Computed values

Crystal, Space group, System, Functional, Remark, Result
monoclinic HfO₂, -, hydrogen–nitrogen complex (Hᵢ–Nᵢ), DFT-HSE06, H_i–N_i can rearrange into a lower defect, metastable charge-state transition level (2+/+) referenced to the VBM 2.37 eV; metastable charge-state transition level (2+/+) under the CBM 3.31 eV; metastable charge-state transition level (+/0) referenced to the VBM 1.77 eV; metastable charge-state transition level (+/0) under the CBM 3.91 eV; metastable charge-state transition level (0/-) referenced to the VBM 3.85 eV; metastable charge-state transition level (0/-) under the CBM 1.83 eV
hexagonal La₂O₃, P3̄m1, hydrogen–hydrogen complex (Hᵢ–Hᵢ), DFT-r2SCAN, -, metastable charge-state transition level (-/2-) referenced to the VBM 1.67 eV